Nb4AgGaC2 [P-6m2] | r2SCAN meta-GGA | unit cell volume (8 atoms): 118.6 Å³ | volume per atom: 14.83 Å³
beta-MoNi4 | SevenNet-0 (machine-learned potential) | unit cell volume: 117.1 Å³ | number of formula units Z: 2 | volume per atom: 11.71 Å³
Ca8Al3 [P1] | r2SCAN meta-GGA | unit cell volume (Z = 6): 2119 Å³ | volume per atom: 32.11 Å³
HgTe [P-3m1] | r2SCAN+rVV10 | unit cell volume (4 atoms): 135.4 Å³
CaCoN [P42/mmc] | r2SCAN meta-GGA | unit cell volume: 89.28 Å³ | number of formula units Z: 2 | volume per atom: 14.88 Å³
Ba2Zn4GaSn3 [P-4m2] | r2SCAN meta-GGA | unit cell volume: 246.5 Å³ | number of formula units Z: 1
CSi7 [R3m] | Tersoff (force field) | unit cell volume (hexagonal axes, 24 atoms): 415.0 Å³ | volume per atom: 17.29 Å³
WFeCoSi [F-43m] | r2SCAN meta-GGA | unit cell volume (16 atoms): 192.9 Å³
AlNbC2 [P63mc] | r2SCAN meta-GGA | unit cell volume: 105.9 Å³ | number of atoms in the cell: 8
SnSi7 [P3m1] | DFT (PBEsol) | unit cell volume: 172.5 Å³ | number of atoms in the cell: 8
Ga2BiAs [P-4m2] | r2SCAN meta-GGA | unit cell volume (Z = 1): 108.6 Å³
Cd2SeTe [R3m] | DFT (PBEsol) | unit cell volume (hexagonal axes, 12 atoms): 370.4 Å³ | volume per atom: 30.87 Å³
Au6In2Sb [P-3m1] | r2SCAN meta-GGA | unit cell volume: 188.2 Å³ | number of atoms in the cell: 9
MoSiC2 [P-4m2] | DFT (PBE) | unit cell volume (4 atoms): 47.65 Å³
Al3P2As [Imm2] | optB88-vdW | unit cell volume: 259.5 Å³ | number of atoms in the cell: 12
RhCo6 [C2/m] | DFT (PBEsol) | unit cell volume: 153.4 Å³ | number of atoms in the cell: 14